crystal	symmetry	functional	ratio of absorption cross-section to particle volume for a small sphere suspended in water at wavelengths of 400 to 700 nm [μm²/μm³]	ratio of absorption cross-section to particle volume for a small sphere suspended in water at wavelengths of 700 to 1350 nm [μm²/μm³]
TaFeRuPt	Pmmm	DFT-r2SCAN	7.6	3.4
CoNiB<sub>2</sub>	Amm2	DFT-r2SCAN	15	5.1
Ba<sub>2</sub>SrPt<sub>2</sub>	C2/m	DFT-r2SCAN	18	11
Ti<sub>2</sub>C	P-3m1	DFT-r2SCAN	13	7.4
La<sub>2</sub>PtCu<sub>3</sub>	Pmm2	DFT-r2SCAN	20	5.6
CuPd<sub>2</sub>Te<sub>4</sub>	C2/m	DFT-r2SCAN	29	3.0
YSc3Ni8	P3m1	DFT-r2SCAN	15	4.0
MgPt<sub>3</sub>Zn<sub>2</sub>	Cmmm	DFT-r2SCAN	20	5.9
Zr4SbN2S	P-6m2	DFT-r2SCAN	18	4.4
MgRhAuIn	P4mm	DFT-r2SCAN	25	4.1
VPt2Zn	P4/mmm	DFT-r2SCAN	11	4.0
Nb<sub>4</sub>SiC<sub>2</sub>S	P-6m2	DFT-r2SCAN	16	3.7
CaMg<sub>2</sub>In	F-43m	DFT-r2SCAN	12	3.2
SrSn4	Imma	DFT-r2SCAN	11	2.6
CaCu<sub>5</sub>In<sub>7</sub>	Imm2	DFT-r2SCAN	10	2.7
Sc<sub>3</sub>Sb<sub>2</sub>S	P-3m1	DFT-r2SCAN	16	7.0